Computed values

We ran DFT (r2SCAN) on cubic Ta$_6$RhSb [No. 200] and found that its principal EFG component V$_{zz}$ at the Ta site is 15.9 ×10²¹ V/m², its η$_Q$(Ta) is 0.95, its magnitude of the Ta quadrupole coupling constant is 1215 MHz, its highest zero-field quadrupole resonance frequency of the Ta nuclei is 235 MHz, its principal EFG component V$_{zz}$ at the Rh site is 0.00 ×10²¹ V/m² and its principal EFG component V$_{zz}$ at the Sb site is 0.00 ×10²¹ V/m². When Rb2KAu3Bi2 [R-3m] is calculated with DFT (PBEsol), the average volume per atom is 32.1 Å³ per atom.